Computed values

[r²SCAN] tetragonal Al3Os2 [I4/mmm], dilute Cu impurity: copper heat of solution = 0.71 eV, ΔH_sol(Cu) at saturation = 0.71 eV, volume change per Cu solute atom = 0.0 Å3, solution enthalpy difference (at saturation minus from the element) = 0.00 eV
[r²SCAN] cubic NbZrC2 [Fd-3m], dilute Cu impurity: copper heat of solution = 2.72 eV, ΔH_sol(Cu) at saturation = 2.72 eV, volume change per Cu solute atom = 9.2 Å3, solution enthalpy difference (at saturation minus from the element) = 0.00 eV
[r²SCAN] hexagonal GaTa2N [P6_3/mmc], dilute Cu impurity: copper heat of solution = 0.25 eV, ΔH_sol(Cu) at saturation = 0.52 eV, volume change per Cu solute atom = -1.2 Å3, solution enthalpy difference (at saturation minus from the element) = 0.28 eV
[r²SCAN] rhombohedral VTiB2C [R3m], dilute Cu impurity: copper heat of solution = 2.15 eV, ΔH_sol(Cu) at saturation = 2.15 eV, volume change per Cu solute atom = 9.0 Å3, solution enthalpy difference (at saturation minus from the element) = 0.00 eV
[r²SCAN] hexagonal MoNb2CN2 [P-6m2], dilute Cu impurity: copper heat of solution = 2.59 eV, ΔH_sol(Cu) at saturation = 2.59 eV, volume change per Cu solute atom = -1.9 Å3, solution enthalpy difference (at saturation minus from the element) = 0.00 eV